Simulation summary

r²SCAN+rVV10 gives monoclinic BaAsSe3 (P21/c) a specific heat at constant volume at 298 K of 0.265 kJ/(kg K).

r²SCAN predicts that trigonal EuSnSbO6 (P312) has a specific heat at constant volume at 298 K of 0.348 kJ/(kg K).

r²SCAN gives tetragonal NaMgAs (P4/nmm) a specific heat at constant volume at 298 K of 0.573 kJ/(kg K).

r²SCAN+rVV10 gives BaAu2SiSe4 (I222) a specific heat at constant volume at 298 K of 0.214 kJ/(kg K).